DFT results

Formula  Space group  Theory  Result
B3 zinc(II) oxide  -  PET-MAD-S 1.6 (machine-learned potential)  conventional cell volume 94.32 Å³; number of atoms in the cell 8
hexagonal KCrO$_2$ (potassium chromite)  P6$_3$/mmc, #194  r²SCAN+rVV10  conventional cell volume 94.32 Å³; number of formula units Z 2; volume per atom 11.79 Å³
AgSnSeF  P4/nmm  GGA-PBEsol  conventional cell volume (8 atoms) 150.5 Å³
CsK2P  Fm-3m  r²SCAN  conventional cell volume (16 atoms) 537.1 Å³
trigonal AlGeO$_3$  P$\bar{3}$1m, #162  LDA  conventional cell volume 112.6 Å³; number of formula units Z 2; volume per atom 11.26 Å³
AlB2-type scandium diboride  -  GGA-PBEsol  conventional cell volume 29.48 Å³; number of formula units Z 1
TaNb2V2N5  R3m  PET-OMAD-S (machine-learned potential)  conventional cell volume (hexagonal axes, Z = 3) 291.9 Å³
rock-salt NaBr  Fm-3m  r²SCAN  conventional cell volume (8 atoms) 210.4 Å³
orthorhombic ClSbSe  Pnma, #62  optB86b-vdW  conventional cell volume (Z = 4) 325.9 Å³
WS3  Im-3  PET-OMAD-S (machine-learned potential)  conventional cell volume (Z = 8) 593.4 Å³; volume per atom 18.54 Å³
monoclinic K$_2$TcI$_6$ (potassium hexaiodotechnetate(IV))  P2$_1$/c, #14  r²SCAN+rVV10  conventional cell volume (18 atoms) 687.1 Å³
hexagonal CuGaSe$_2$ (copper gallium selenide)  P6$_3$/mmc, #194  PBE+U  conventional cell volume 189.8 Å³; number of formula units Z 2